Simulation summary

[rev-vdW-DF2] B2 RuAl (space group Pm-3m): conventional cell volume = 27.06 Å³, number of formula units Z = 1